Calculated properties

We ran r2SCAN meta-GGA on eta-Hf$_{3}$N$_{2}$ and found that its surface energy of the most stable facet and termination is 1.81 J/m² and its work function of the most stable termination of the lowest-energy surface is 3.27 eV.
We ran r2SCAN+rVV10 on Sr$_{2}$Y$_{3}$O$_{3}$N$_{2}$ (I4/mmm) and found that its surface energy of the most stable facet and termination is 0.33 J/m² and its work function of the most stable termination of the lowest-energy surface is 3.25 eV.